Calculated properties

crystal, symmetry, functional, remark, result
BeSrC4, R32, r2SCAN meta-GGA, -, "volume of the conventional unit cell (hexagonal axes, 54 atoms) 1022 Å³; volume per atom 18.92 Å³"
VKTeO6, Cc, r2SCAN+U, -, cell volume 997.9 Å³; number of atoms in the cell 72
Ga7AlAs7Bi, R3m, DFT (PBEsol), -, cell volume V (hexagonal axes) 1139 Å³; number of formula units Z 3
CdBa2SeO6, Fm-3m, DFT (PBEsol), -, unit cell volume 541.6 Å³; number of formula units Z 4
FeBr2, P42/mnm, DFT (PBE), not the ground state, cell volume 152.2 Å³; number of formula units Z 2
Ni2Fe3, C2/m, DFT (PBE), -, unit cell volume 114.8 Å³; number of formula units Z 2
Zn3MgTe4, I-42m, r2SCAN+rVV10, -, cell volume V 470.4 Å³; number of formula units Z 2
MnSrN, Cmcm, r2SCAN meta-GGA, -, unit cell volume (12 atoms) 250.6 Å³; volume per atom 20.88 Å³
RbBr2F11, I4/mcm, r2SCAN meta-GGA, -, cell volume V 1078 Å³; number of atoms in the cell 56; volume per atom 19.25 Å³
beta-GaInO3, -, SevenNet-0 (machine-learned potential), -, conventional cell volume (20 atoms) 256.9 Å³; volume per atom 12.85 Å³
In5Ir2La4, P2/m, r2SCAN meta-GGA, -, unit cell volume 301.2 Å³; number of formula units Z 1
CrFe3As3, C2/m, r2SCAN+rVV10, -, cell volume (28 atoms) 408.0 Å³; volume per atom 14.57 Å³
HfSnGe2O8, Cmmm, SCAN, -, unit cell volume (Z = 2) 259.0 Å³; volume per atom 10.79 Å³
In4PdNi, P4/mmm, SCAN+rVV10, -, volume of the conventional unit cell (Z = 1) 121.2 Å³
Rb2Zn3S4, Ibam, HSE06 hybrid DFT, -, cell volume V (Z = 4) 885.2 Å³; volume per atom 24.59 Å³
cubic Laves phase Al2Sc, -, r2SCAN meta-GGA, -, cell volume V 430.8 Å³; number of formula units Z 8; volume per atom 17.95 Å³